AuBGeS4 (I-4) / HSE06 / calculated bandgap 2.34 eV
NiPtSi2 (Pmn2_1) / HSE06 / calculated bandgap 0.00 eV
RbNa2B6O10Cl (P2_12_12_1) / HSE06 / calculated bandgap 6.82 eV
AuV2O6 (C2/c) / HSE06 / calculated bandgap 1.40 eV
LiSnN (P6_3mc), cell parameters taken from LiGeN / PBEsol / calculated bandgap 0.43 eV
RhGaS (Pmn2_1), +2% axial strain along [010] at fixed cross-section / HSE06 / calculated bandgap 0.84 eV
K4AuBr2Cl (P2/m) / HSE06 / calculated bandgap 3.82 eV
Cs2CaClI3 (Immm), (010) surface, 6.0 Å film / HSE06 / calculated bandgap 5.01 eV
vanadyl phosphate (P4/n) / HSE06 / calculated bandgap 3.10 eV
NaPtO3 (R-3) / HSE06 / calculated bandgap 0.00 eV
Y2Rh2Co (Immm), P = 15 GPa / MS1 / calculated bandgap 0.00 eV
C32H16O6 (P2_1/c), P = 3 GPa / r²SCAN+D3(BJ) / calculated bandgap 0.82 eV